First-principles data

[MS-B86bl] barium bismuth oxide (Ba5Bi2O2) (P4/mmm, No. 123): cell volume per atom = 35.1 Å3/atom